- AgCuAl₂O₄ in R3̄m, No. 166: r2SCAN+rVV10 total spin moment 0.00 μB/formula unit
- Ti2IrGa8 in P4/mmm: r2SCAN total spin moment per formula unit 0.00 μB
- AgCo₄Ni₃ in C2/m, No. 12: SOGGA (remark: another spin order may be lower) magnetic moment 8.67 μB per formula unit
- KAuSb in Cmcm: r2SCAN total magnetic moment per formula unit 0.00 μB
- BeB₂ in P6₃mc, No. 186: r2SCAN total spin moment per formula unit 0.00 μB
- Co2NiBe3 in P4/nmm: r2SCAN (remark: the magnetic order is undecided) net magnetic moment 0.00 μB per formula unit
- KCo₂O₄ in C2/m, No. 12: r2SCAN (remark: the magnetic order is undecided) magnetic moment per formula unit 1.00 μB
- PNO₅ in Pnma, No. 62: r2SCAN+rVV10 net magnetic moment 0.00 μB per formula unit
- Mn₂CoZn in P4/mmm, No. 123: r2SCAN magnetic moment 8.34 μB per formula unit
- MgAl2GeN4 in I-42m: r2SCAN magnetic moment 0.00 μB/formula unit
- Sc₃RuCo₂Sn₃ in P6̄2m, No. 189: BEEF-vdW net moment per formula unit 0.44 μB
- Na2MnTlF7 in Ima2: r2SCAN net moment per formula unit 0.00 μB